formula & space group & case & theory & remark & result \\
\hline
BiH3 & Pm-3m & - & HSE06 hybrid DFT & - & theoretical band gap 0.00 eV \\
K4Cl3F & Pm-3m & - & DFT (PBEsol) & doubtful & hole mass (harmonic mean over directions) 4.821 m_e \\
Y2FeIr3 & P63/mmc & - & r2SCAN meta-GGA & - & magnetic moment 0.00 μB per atom \\
Ti3W2N6 & I-4m2 & - & r2SCAN meta-GGA & - & density 9.07 g/cm³; cohesive energy 6.48 eV/atom; states at Fermi level 0.24 per eV per atom \\
ZnRh2O4 & Fd-3m & - & r2SCAN+rVV10 & - & density 7.26 g/cm³; energy above competing phases -29 meV/atom; cohesive energy 4.71 eV/atom \\
CsNO3 & Pmmn & - & DD-r2SCANH with spin-orbit coupling & - & theoretical band gap 8.02 eV \\
YTc2 & P63/mmc & at: M & PET-OMAD, harmonic, on a structure that the potential relaxed and DFT didn't & - & lowest optical phonon at Γ (negative if imaginary) by a learned potential 84 cm⁻¹; highest phonon at Γ without the LO shift by a learned potential 245 cm⁻¹; lowest phonon among the waves that double the cell (negative if imaginary) by a learned potential 41 cm⁻¹; most imaginary phonon (negative, or 0 if there is none) by a learned potential 0 cm⁻¹; top of the phonon spectrum by a learned potential 245 cm⁻¹; mean phonon frequency by a learned potential 153 cm⁻¹ \\
LiSr2AuP2 & P-6m2 & - & r2SCAN+rVV10 & - & density 5.45 g/cm³; energy above competing phases 7 meV/atom; cohesive energy 3.83 eV/atom \\
Mn2MoO5 & I4_1/amd & - & r2SCAN+U & - & largest altermagnetic splitting 0.16 eV; mean altermagnetic splitting 0.041 eV; lead of the best altermagnetic order over the best other 2.9 meV per magnetic atom \\
Zn6SSe5 & Cm & (010) surface, 18.1 Å film & DFT (PBE) & - & surface electron affinity 4.16 eV \\
LiTaO2 & R3m & - & HSE06 hybrid DFT & - & theoretical least direct gap 2.75 eV \\
La3TiBi5 & P6_3/mcm & - & DFT (PBEsol) & - & mean linear thermal expansion at 300 K in the full quasi-harmonic approximation by PBEsol 15.5 10⁻⁶/K; share of the other modes' expansion at 300 K that stiffening modes cancel, by PBEsol 0.0 %; mismatch with 21 × 10⁻⁶/K of the mean linear thermal expansion at 300 K by PBEsol 6.8 10⁻⁶/K \\
cubic titanium carbide & - & +0.8% biaxial strain in the (001) plane & PET-OMat-S (machine-learned potential) & - & energy relative to the unstrained cell 2.069 meV/atom; mean in-plane stress, positive in tension 4.025 GPa \\
B2 TiOs & Pm-3m & on the lattice of TiMo & DFT (PBEsol) & - & electron-phonon coupling constant λ 0.096; electrons' mean free path at 300 K 49.67 nm \\
Sc2Ni & P-62m & - & r2SCAN meta-GGA & - & volume 18.8 Å³ per atom \\
TlZn25PS25 & R3 & - & r2SCAN meta-GGA & - & density 4.29 g/cm³; energy above competing phases 25 meV/atom; cohesive energy 3.16 eV/atom \\
NaCsSe & P4/nmm & - & B3LYP & - & theoretical band gap 2.64 eV \\
magnesium metagermanate ilmenite & - & at 4 GPa & PET-OMAD-S (machine-learned potential) & - & shear modulus (Hill average) 100.3 GPa; Young's modulus (Hill average) 256.1 GPa; elastic constant C11 370.8 GPa; elastic constant C12 148.4 GPa; elastic constant C13 105.0 GPa; elastic constant C33 289.8 GPa \\
Ag2TeBr6 & R-3 & - & HSE06 hybrid DFT & - & theoretical least direct gap 2.98 eV \\
HfPtSi & F-43m & -1.2% biaxial strain in the (001) plane & AM05+SOC & - & hole mass (harmonic mean over directions) 0.452 m_e; energy relative to the unstrained cell 3.926 meV/atom; mean in-plane stress, positive in tension -2.855 GPa \\
Bi2Sb2SeTe5 & C2/m & atomically thin sheet, 2 layers & PBE+D3(BJ) & - & cleavage energy 0.44 J/m² \\
Mo3B & Cmcm & - & DFT (PBEsol) & - & magnetic moment 0.00 μB per atom \\
HfSnS2Se2 & Pm & atomically thin sheet, 2 layers & PBE+D3(BJ) & - & cleavage energy 0.37 J/m² \\
TiRe2B & Cmcm & - & r2SCAN meta-GGA & - & formation energy -0.51 eV per atom \\
Li2SiN2 & I-42d & - & r2SCAN meta-GGA & - & formation energy -1.07 eV per atom \\
K2NaVO4 & P2_1/m & - & r2SCAN meta-GGA & - & density 2.78 g/cm³; energy above competing phases -12 meV/atom; cohesive energy 4.73 eV/atom \\
BaSr2F6 & P-3m1 & - & r2SCAN meta-GGA & - & theoretical least direct gap 7.50 eV \\
Li2NiAt6 & P-31m & - & r2SCAN meta-GGA & - & formation energy -0.46 eV per atom \\
Fe3NO4F3 & R3 & - & PBE+U & - & formation energy -1.51 eV per atom \\
Ba2MnPoO6 & Fm-3m & - & r2SCAN+U & - & largest atomic moment 2.85 μB; magnetisation 0.00 T; lead of parallel spins over the best other order -29.8 meV per magnetic atom \\
Tc4Al11 & P-1 & - & r2SCAN meta-GGA & - & density 5.27 g/cm³; energy above competing phases 74 meV/atom; cohesive energy 4.74 eV/atom; states at Fermi level 0.38 per eV per atom \\
BaMn2N2 & I4/mmm & transition: Néel & PBE force theorem, mean field & - & mean-field Néel temperature by the force theorem 2154 K \\